Computed values

* tetragonal SrIr₂Al₂ (I4/mmm, tetragonal): r2SCAN meta-GGA formation energy from the elements -0.75 eV/atom
* SnSeCl (P-1): r2SCAN+rVV10 formation energy from the elements -0.74 eV/atom
* orthorhombic Na₂AuBi (Cmcm, orthorhombic): r2SCAN meta-GGA formation energy from the elements -0.46 eV/atom
* trigonal Cs₃HF₂ (P3̄m1, trigonal): r2SCAN meta-GGA formation energy from the elements -1.99 eV/atom
* cubic NiIrSi (F4̄3m, cubic): r2SCAN meta-GGA formation energy from the elements -0.58 eV/atom
* C6H6BBrO2 (P-1): r2SCAN+rVV10 formation energy from the elements -0.44 eV/atom
* barite-type lead sulfate: optB88-vdW formation energy from the elements -1.56 eV/atom; vs measured: formation enthalpy = -219.9 kcal/mol, or -1.589 eV/atom (BaSO4 type, 298 K)
* monoclinic TlHgInI₂ (P2₁/m, monoclinic): r2SCAN+rVV10 formation energy from the elements -0.46 eV/atom
* WAlN2 (P3m1): DFT (PBEsol) formation energy from the elements -0.79 eV/atom
* orthorhombic Nb₃FeB₇ (Cmcm, orthorhombic): r2SCAN meta-GGA formation energy from the elements -0.65 eV/atom
* MoFeRh14 (P4/mmm): r2SCAN meta-GGA formation energy from the elements -0.08 eV/atom
* Th2Co2Au (Cmmm): r2SCAN meta-GGA formation energy from the elements -0.34 eV/atom